{"compound": "Li2PtIn", "space_group": "#216", "method": "PET-OMAD-S (machine-learned potential)", "lowest ω_opt(Γ) (< 0 if imaginary) [cm-1]": 134.7, "α_V/3 (300 K) [×10⁻⁶ K⁻¹]": 16.37, "Grüneisen parameter at 300 K": 1.603, "C_p(300 K) [J/(mol K)]": 91.84, "entropy at 298.15 K [J/(mol K)]": 128.24}
{"compound": "Na5C2H3Cl5", "space_group": "#10", "method": "a learned potential, harmonic, at constant volume, on a structure that the potential relaxed and DFT didn't", "constant-volume heat capacity C_V at 298 K (MLIP, harmonic approximation) [J/(mol K)]": 268}
{"compound": "Cs3RbPd2C4", "space_group": "Cm", "method": "PET-OMAD-S (machine-learned potential)", "α_V/3 (300 K) [×10⁻⁶ K⁻¹]": 18.23, "Grüneisen parameter at 300 K": 1.015, "C_p(300 K) [J/(mol K)]": 215.9, "entropy at 298.15 K [J/(mol K)]": 387.3}
{"compound": "Rb2Ag2ZrS4", "space_group": "#21", "system": "element: Rb", "method": "a learned potential, harmonic, at constant volume, on a structure that the potential relaxed and DFT didn't", "constant-volume heat capacity C_V at 298 K (MLIP, harmonic approximation) [J/(mol K)]": 209.7}
{"compound": "La2UO6", "space_group": "#164", "method": "PBEsol, harmonic", "ratio of upper to lower edge frequency of the lowest phonon band gap (PBEsol, 1 if no gap)": 1.14, "PBEsol zero-point energy [meV per atom]": 56.7, "vibrational entropy at 298 K (PBEsol) [J/(mol K)]": 198.9, "vibrational heat capacity at 298 K from PBEsol harmonic phonon calculations [J/(mol K)]": 183.6}
{"compound": "BaAu4Cd2", "space_group": "#139", "method": "PBEsol, quasi-harmonic to first order, at constant pressure, with the electrons' part, if any", "isobaric heat capacity C_p at 300 K (PBEsol) [J/(mol K)]": 182.7}
{"compound": "thortveitite (Sc2Si2O7)", "space_group": "C2/m", "experimental value": "linear thermal expansion coefficient = 5.37 10⁻⁶/K (ceramic, 298 to 1723 K)", "method": "PET-OMAD-S (machine-learned potential)", "α_V/3 (300 K) [×10⁻⁶ K⁻¹]": 1.745, "Grüneisen parameter at 300 K": 0.345, "C_p(300 K) [J/(mol K)]": 186.2, "entropy at 298.15 K [J/(mol K)]": 167.3}
{"compound": "CsSrRu4As4", "space_group": "#123", "method": "PBEsol, harmonic", "ratio of upper to lower edge frequency of the lowest phonon band gap (PBEsol, 1 if no gap)": 1.09, "PBEsol zero-point energy [meV per atom]": 31.7, "vibrational entropy at 298 K (PBEsol) [J/(mol K)]": 344, "vibrational heat capacity at 298 K from PBEsol harmonic phonon calculations [J/(mol K)]": 233}
{"compound": "BaMg2Ge2O7", "space_group": "#63", "method": "a learned potential, quasi-harmonic to first order, at constant pressure, on a structure that the potential relaxed and DFT didn't", "molar heat capacity C_p at 300 K using a machine-learning force field [J/(mol K)]": 220}
{"compound": "NiGaSi", "space_group": "#216", "method": "a learned potential, harmonic, on a structure that the potential relaxed and DFT didn't", "upper-to-lower edge frequency ratio of the lowest phonon band gap (machine-learning potential, 1 if no gap)": 1.12, "zero-point vibrational energy (ZPVE) from a machine-learning interatomic potential [meV per atom]": 40.2, "vibrational entropy at 298 K by a learned potential [J/(mol K)]": 81.6}
{"compound": "ZrTa3C4", "space_group": "#47", "method": "DFT-PBEsol", "lowest ω_opt(Γ) (< 0 if imaginary) [cm-1]": 92.63, "α_V/3 (300 K) [×10⁻⁶ K⁻¹]": 5.471, "Grüneisen parameter at 300 K": 1.912, "C_p(300 K) [J/(mol K)]": 149.84, "entropy at 298.15 K [J/(mol K)]": 156.72}
{"compound": "chalcopyrite magnesium germanium arsenide (MgGeAs2)", "system": "temperature: 300", "method": "self-consistent phonons (a learned potential corrected by r2SCAN, on DFT's structure as the potential relaxed it when warm)", "SCPH phonon free energy at 300 K using a machine-learned potential corrected to r2SCAN [meV per atom]": -15.7, "SCPH phonon entropy S_ph(300 K) from an ML potential with an r²SCAN correction [J/(mol K)]": 128.0, "SCPH stabilisation temperature with a machine-learned force field corrected to the r2SCAN level [K]": 0.0, "anharmonicity measure σ^A at 300 K without zero-point motion (SCPH, r2SCAN-corrected potential)": 0.19}
{"compound": "Sr2AsF", "space_group": "#59", "method": "PET-MAD, harmonic (on a structure that the potential relaxed and DFT didn't)", "upper-to-lower edge frequency ratio of the lowest phonon band gap (machine-learning potential, 1 if no gap)": 1, "zero-point vibrational energy (ZPVE) from a machine-learning interatomic potential [meV per atom]": 26.7, "vibrational entropy at 298 K by a learned potential [J/(mol K)]": 148.0, "constant-volume heat capacity C_V at 298 K (MLIP, harmonic approximation) [J/(mol K)]": 95.2}
{"compound": "YbAuHg", "space_group": "#189", "method": "PET-OMat, quasi-harmonic to first order, at constant pressure, on a structure that the potential relaxed and DFT didn't", "molar heat capacity C_p at 300 K using a machine-learning force field [J/(mol K)]": 77.4}
{"compound": "InBP2", "space_group": "#160", "method": "PET-OMAD-S (machine-learned potential)", "entropy at 298.15 K [J/(mol K)]": 90.72}
{"compound": "Zr6RuSn2", "space_group": "P-62m", "method": "PBEsol, harmonic", "ratio of upper to lower edge frequency of the lowest phonon band gap (PBEsol, 1 if no gap)": 1, "PBEsol zero-point energy [meV per atom]": 25.8, "vibrational entropy at 298 K (PBEsol) [J/(mol K)]": 332.1}